Calculated properties

Within r²SCAN, carbon nitride imide (C$_{2}$HN$_{3}$) is found to have a volume of 5.8 Å³ per atom.

Ga2Se3 (I41md) was studied in r2SCAN and r2SCAN+rVV10 (remark: signs depend on the cell's orientation), where its ions' part of the Pockels coefficient (r33) equals -0.24 pm/V, its ions' part of the Pockels coefficient (r13) equals -0.10 pm/V and its ions' part of the Pockels coefficient (r51) equals -0.64 pm/V.